Simulation summary

r2SCAN meta-GGA run on melt-quenched amorphous Ti64W6B30 (at.%) (remark: a learned potential made the glass) finished: specific heat capacity in the harmonic approximation at 100 K = 0.214 J/g·K, specific heat capacity in the harmonic approximation at 150 K = 0.316 J/g·K, specific heat capacity in the harmonic approximation at 200 K = 0.383 J/g·K, specific heat capacity in the harmonic approximation at 250 K = 0.427 J/g·K, specific heat capacity in the harmonic approximation at 300 K = 0.458 J/g·K, specific heat capacity in the harmonic approximation at 400 K = 0.494 J/g·K